First-principles data

At the hybrid DFT (HSE06) level, GaAl2Co3Mn3Ta3 (Imm2, orthorhombic) (remark: doubtful: it includes the strain energy of another functional's geometry) shows an excess enthalpy over a mechanical mixture of F-43m TaMnCoGa and F-43m TaMnCoAl of -0.955 meV atom⁻¹.